Simulation summary

Ba2CuZnO4 in P4/mmm / r2SCAN+U / average Ba Bader charge 1.55 e / average Cu Bader charge 1.09 e / average Zn Bader charge 0.94 e / average O Bader charge -1.28 e
Pt2SiTi in Cmcm / r2SCAN / average Pt Bader charge -1.28 e / average Ti Bader charge 1.59 e / average Si Bader charge 0.97 e